DFT results

Q: What does r²SCAN+rVV10 give for Mg4ZnCl10 (space group R-3m)?
A: The unit-cell volume (hexagonal axes) is 984.2 Å³ and the number of formula units Z is 3.

Task: estimate the DFT (r2SCAN) result for tetragonal Au1 Ga1 Se4 Zn2 (space group I-42m).
Answer: cell volume V (16 atoms) 377.3 Å³ and volume per atom 23.58 Å³

Task: estimate the DFT (r2SCAN) result for Ge4Si3C (space group Pm).
Answer: volume of the conventional unit cell (8 atoms) 149.3 Å³

Q: What does hybrid DFT (HSE06) give for Ba3Nb2Re2O12 (space group Pn-3m)?
A: The unit cell volume is 514.5 Å³, the number of formula units Z is 2 and the volume per atom is 13.54 Å³.

Task: estimate the revTPSS result for trigonal Mg1 Sc1 Zr1 (space group P3m1).
Answer: conventional cell volume 69.57 Å³ and number of atoms in the cell 3

Task: estimate the DFT-PBEsol result for triclinic Co1 Rh5 W6 (space group P1).
Answer: unit cell volume (Z = 1) 170.2 Å³ and volume per atom 14.18 Å³

Task: estimate the PBEsol+D3(BJ)+U result for hexagonal Ca1 Gd1 Mg6 (space group P-6m2).
Answer: volume of the conventional unit cell (Z = 1) 193.1 Å³

Task: estimate the DFT (r2SCAN) result for hexagonal C1 Mn1 Zr1 (space group P-62m).
Answer: cell volume V 110.4 Å³, number of atoms in the cell 9 and volume per atom 12.27 Å³